MoAs2 (C2/m, No. 12) by DFT (r2SCAN) => minimum first-shell distance around As 2.439 Å, largest As–ligand distance in the first coordination shell 2.947 Å